r2SCAN+U predicts that triclinic magnesium vanadium oxide (MgV5O12) [P1] has an atomic volume of 13.4 Å3/atom.

DFT-r2SCAN predicts that Ar interstitial migration in rhombohedral yttrium oxyfluoride [R-3m] (neutral charge state) has a migration barrier within the (0 0 1) plane of 0.88 eV and a 3D migration energy Em (upper bound) of 2.54 eV.